Calculated properties

r2SCAN predicts that BaMg₈Al₄ (space group No. 139) has a shear modulus of 32.8 GPa, a Young's modulus of 79.4 GPa, a Poisson ratio of 0.21, a density of 2.51 g/cm³, a hydrostatic bulk modulus of 45.9 GPa and a universal anisotropy index of 0.15.

r2SCAN+rVV10 predicts that Hg₂SnS₂Br₂ (space group No. 14) has a shear modulus of 9 GPa and a Young's modulus of 25 GPa.

r2SCAN+rVV10 predicts that C₁₅H₉N₃O₂ (space group No. 2) has a shear modulus of 6.4 GPa, a Young's modulus of 16.7 GPa, a Poisson ratio of 0.30, a density of 1.59 g/cm³, a hydrostatic bulk modulus of 13.4 GPa and a universal anisotropy index of 2.8.

r2SCAN gives Hf₅Mn₄Fe (space group No. 123) a shear modulus of 59.1 GPa, a Young's modulus of 147 GPa, a Poisson ratio of 0.24, a density of 11.5 g/cm³, a hydrostatic bulk modulus of 91.2 GPa and a universal anisotropy index of 0.42.

r2SCAN gives La2CuZnAs2O2 (space group P-4m2) a shear modulus of 39.5 GPa, a Young's modulus of 101 GPa, a Poisson ratio of 0.28, a density of 6.57 g/cm³, a hydrostatic bulk modulus of 74.0 GPa and a universal anisotropy index of 0.61.

r2SCAN predicts that SrZn₂O₃ (space group No. 71) has a shear modulus of 61 GPa and a Young's modulus of 158 GPa.

r2SCAN gives Cr₅B₃ (space group No. 140) a shear modulus of 216 GPa and a Young's modulus of 526 GPa.

r2SCAN gives CsMoO₂(NO₃)₃ (space group No. 5) a shear modulus of 5.7 GPa, a Young's modulus of 14.8 GPa, a Poisson ratio of 0.29, a density of 2.97 g/cm³, a hydrostatic bulk modulus of 11.2 GPa and a universal anisotropy index of 0.64.

r2SCAN+rVV10 gives SrPdGa₃ (space group No. 63) a shear modulus of 43 GPa and a Young's modulus of 109 GPa.

r2SCAN gives LaZn₃As₃ (space group No. 62) a shear modulus of 40 GPa and a Young's modulus of 101 GPa.

r2SCAN+rVV10 predicts that Zr₂Ta₂W₃O₂ (space group No. 139) has a shear modulus of 97 GPa and a Young's modulus of 258 GPa.

r2SCAN+rVV10 gives lanthanum oxyfluoride (LaOF) (space group No. 129) a shear modulus of 59 GPa and a Young's modulus of 154 GPa.